Computed values

Eu2TeI2 [#166] by r²SCAN+rVV10 => computed direct band gap 0.45 eV, computed E_gap with SO coupling 0.18 eV
BaAg3Sb2 [P-3m1] by r²SCAN+rVV10 => bare intraband plasma frequency ħω_p 3.37 eV, lowest bare plasma energy over all polarisations 2.90 eV, lowest volume plasmon energy Ep 11.31 eV, αs (opaque sample) 57 %, luminous transmittance T_lum for a 10 nm thin film 37 %, spectral width of the hyperbolic regime 0.09 eV
K2S3 [#36] by HSE06 hybrid DFT => computed Eg 2.37 eV
Ce(CN2)Cl [P21/m] by HSE06 hybrid DFT => computed direct band gap 4.29 eV
scheelite-type LiLuF4 by r2SCAN meta-GGA => dE_g/dP 27.2 meV/GPa, computed derivative of the band gap with respect to ln V -2.50 eV, computed derivative of the smallest direct gap with respect to ln V -2.35 eV, bulk modulus −V(∂P/∂V) 92.2 GPa; vs experiment: bulk modulus 85 GPa (scheelite, 298 K, Birch-Murnaghan fit, synchrotron powder XRD)
SnPO4 [P21/c] by r2SCAN meta-GGA => electron occupation of the 5s subshell per tin atom 1.2, barycentre of the filled part of the Sn 5s band referenced to the valence band edge Ev -4.41 eV, electron occupation of the 5p subshell per tin atom 0.9, barycentre of the filled part of the Sn 5p band referenced to the valence band edge Ev -4.95 eV, electron occupation of the 3p subshell per phosphorus atom 1.0, barycentre of the filled part of the P 3p band referenced to the valence band edge Ev -5.80 eV
HfZr2S6 [#12] by vdW-DF-cx (remark: doubtful) => CBM effective mass 0.62 m_0
changchengite (BiIrS) by strained cells' levels (r²SCAN, without spin-orbit coupling) => deformation potential Ξ of the conduction band 4.5 eV
Ba5As2O2 [#69] by r²SCAN+rVV10 shifted to the HSE06 gap => long-wavelength refractive index 2.58, ion-clamped dielectric constant 6.67, real part of the complex refractive index at 589 nm 2.88, Δn (long-wavelength limit) 0.030, optical anisotropy Δn (589 nm) 0.352, lowest photon energy with direct absorption coefficient α_dir ≥ 1 μm⁻¹ 1.46 eV
Ba3Ca2Si2N6 [#15] by r2SCAN meta-GGA => shear modulus G 35.6 GPa, E-modulus 93.4 GPa, Poisson's ratio ν 0.31, theoretical density 4.69 g cm⁻³, bulk modulus −V(∂P/∂V) 82.6 GPa, universal anisotropy index A^U 0.59
YScIn2O6 [#146] by r2SCAN meta-GGA (remark: signs depend on the cell's orientation) => second-harmonic generation coefficient d22 -0.98 pm/V, second-harmonic generation coefficient d11 0.82 pm/V, second-harmonic generation coefficient d31 0.82 pm/V, second-harmonic generation coefficient d33 -0.57 pm/V
YGaF6 [#148] by RS-DDH+SOC => computed Eg 12.35 eV